ScHfFeCo (P4mm) by r2SCAN meta-GGA => quadrupole coupling size (Hf) 577 MHz, highest NQR line (Hf) 124 MHz, field gradient Vzz (Fe) 0.55 ×10²¹ V/m², field gradient's asymmetry (Fe) 0.00, field gradient Vzz (Co) -1.59 ×10²¹ V/m², field gradient's asymmetry (Co) 0.00
La2Ge2Bi (Cmmm) by r2SCAN+rVV10 => bulk modulus 64 GPa
HgIrBr6 (C2/m) by HSE06 hybrid DFT => computed least direct gap 0.87 eV
AgAuO2 (P21/c), Sr on Ag's site, in equilibrium with the phases into which the crystal would decompose by r2SCAN with HSE06 band edges => formation energy with Fermi level at valence band top (charge +1) 0.80 eV, formation energy with Fermi level at valence band top (charge 0) 2.53 eV
SrGaSbO5 (C2/c) by r2SCAN meta-GGA => quadrupole coupling size (Ga) 9.83 MHz, highest NQR line (Ga) 5.37 MHz, field gradient Vzz (Sb) 2.29 ×10²¹ V/m², field gradient's asymmetry (Sb) 0.26, quadrupole coupling size (Sb) 30.0 MHz, highest NQR line (Sb) 8.89 MHz
MgZn3Se2Te2 (P3m1), (0001)-plane biaxial strain: -1.2% by r2SCAN meta-GGA => energy relative to the unstrained cell 2.447 meV/atom, mean in-plane stress, positive in tension -1.246 GPa
BaSb3 (C2/m) by r2SCAN+rVV10 => resistivity times mean free path along worst axis 309 ×10⁻¹⁶ Ω m²
Na3Gd2(BO3)3 (Amm2) by r2SCAN meta-GGA => magnetic moment 0.00 μB per atom
γ-LiFeO2 (I41/amd) by r2SCAN+U => mean Bader charge (Li) 0.90 e, mean Bader charge (Fe) 1.89 e, mean Bader charge (O) -1.39 e
YSeF (P-6m2) by r2SCAN meta-GGA => energy above hull 25 meV/atom, cohesive energy 5.70 eV/atom, density 5.66 g/cm³
CuHg32Be6SbSe40 (P2), no spin by r2SCAN+rVV10 => volume 26.5 Å³ per atom
Al0.37Y0.25Si0.24B0.14OxNy glass (N/(N+O) = 0.5) by r2SCAN+rVV10 (remark: a learned potential made the glass) => density 3.623 g/cm³, Young's modulus 143 GPa, mean coordination of the cations 4.48, mean bond length 1.961 Å, formation energy -2.28 eV/atom
Ba2Ag(BO3)2 (C2/m) by r2SCAN meta-GGA => distance to the next valence band of its spin 0.61 eV
Cr2Ru (P-3m1) by rVV10 (remark: doubtful) => magnetic moment 0.57 μB per atom
Cu2TiS3 (C2/m) by r2SCAN meta-GGA => elastic constant (C44) 21.9 GPa, elastic constant (C55) 37.7 GPa, elastic constant (C66) 24.2 GPa, elastic constant (C15) 22.2 GPa, elastic constant (C25) 14.4 GPa, elastic constant (C35) 19.4 GPa
I4/mmm WSi2(110) on R-3 ZnTiO3(0001) by r2SCAN+rVV10 (remark: this method failed a lab check: work of separation) => work of separation 1.02 J/m²
Mg2PbSnTe4 (P2/m) by r2SCAN meta-GGA => volume 30.1 Å³ per atom
Cr2TiS4 (Cm) by r2SCAN meta-GGA => gap slope with pressure -21.8 meV/GPa, computed gap slope with log volume 1.54 eV, computed least direct gap slope with log volume 1.09 eV, log moment slope with log volume 0.66, hydrostatic bulk modulus 70.5 GPa
ZnAl2SnAs4 (I-4) by HSE06+D3 => computed band gap 1.64 eV
Pd5In2Al (Pbam) by r2SCAN meta-GGA => electrons per atom (filled shells, Pd 4d) 9.4, band centre from the Fermi level (filled shells, Pd 4d) -3.22 eV, electrons per atom (filled shells, In 5s) 1.1, band centre from the Fermi level (filled shells, In 5s) -6.46 eV, electrons per atom (filled shells, In 5p) 2.0, band centre from the Fermi level (filled shells, In 5p) -3.89 eV
HoAgSn (P6_3mc), conduction electrons by r2SCAN + spin-orbit coupling (remark: The undoped crystal's own electrons and holes change the coefficient by 10 μV/K or more up to 10²¹ per cm³ at 300 K, up to 10²¹ at 600 K and up to 10²¹ at 900 K, and the second set's often at heavier doping and lower temperature too. Those values hang on the overlap, and on giving electrons and holes the same relaxation time. r2SCAN can close a real gap. In the DFT code and without spin-orbit coupling, HSE06 gives these bands no gap) => Seebeck coefficient at 900 K (doping 1e+18 per cm³) -31 μV/K, Seebeck coefficient at 900 K (doping 1e+19 per cm³) -31 μV/K, Seebeck coefficient at 900 K (doping 1e+20 per cm³) -32 μV/K, Seebeck coefficient at 900 K (doping 1e+21 per cm³) -36 μV/K
TlNb2PS10 (Pc) by r2SCAN+rVV10 => shear modulus 14.7 GPa, Young's modulus 37.0 GPa, Poisson ratio 0.26, density 3.86 g/cm³, hydrostatic bulk modulus 22.9 GPa, universal anisotropy index 1.6
LiGa(SO4)2 (C2/m) by r2SCAN shifted to the HSE06 gap => onset of direct absorption at 1 per μm 7.40 eV, computed onset above band gap 0.93 eV, onset of direct absorption at 10 per μm 7.77 eV, direct absorption at 589 nm 0.00 per μm, efficiency of an ideal solar cell 0.5 μm thick by direct absorption 0.0 %
C12H8Br2CoN4 (Pnnm) by r2SCAN+rVV10 shifted to the HSE06 gap => onset of direct absorption at 1 per μm 3.16 eV, computed onset above band gap 0.52 eV, direct absorption at 589 nm 0.00 per μm, efficiency of an ideal solar cell 0.5 μm thick by direct absorption 2.6 %
TiRhSi (P-62m) by r2SCAN meta-GGA => absorption of a small sphere in water (400 to 700 nm) 11 μm²/μm³, absorption of a small sphere in water (700 to 1350 nm) 3.9 μm²/μm³
Mg2PdAl (P6_3/mmc) by r2SCAN meta-GGA => states at the Fermi level 0.28 per eV per atom
CaPt2Zn2 (I4/mmm) by r2SCAN meta-GGA => formation energy -0.77 eV per atom
C8H7N3O4 (P-1) by r2SCAN+rVV10 => computed band gap 2.18 eV
Ba3HfTi2O9 (P-3m1), antimony-for-titanium substitution, 1 out of 6 by PET-OMat-S+D3(BJ) (machine-learned potential) => substitution energy 5.00 eV
MoP(10-11) (P-6m2)/HfO2(111) (Fm-3m) by r2SCAN+rVV10 => shortest distance across 2.10 Å, interface dipole 0.333 eV
In2Te2S (Imm2) by HSE06 + spin-orbit coupling => undoped conductivity over relaxation time (a, 900 K) 0.00013 ×10¹⁸ per Ω m s, undoped conductivity over relaxation time (b, 900 K) 0.00020 ×10¹⁸ per Ω m s, undoped conductivity over relaxation time (c, 900 K) 0.00011 ×10¹⁸ per Ω m s
Ba4In3Ga (Pmm2) by r2SCAN meta-GGA => magnetic moment 0.00 μB per atom